Calculated properties

According to r²SCAN+rVV10, the (110) facet of monoclinic InLiGe2O6 (No. 15) has a surface ionization potential (IP) of 7.69 eV.
At the DFT-r2SCAN level, trigonal Ga2Zn2ScLa (No. 164) shows a bulk modulus of 79 GPa.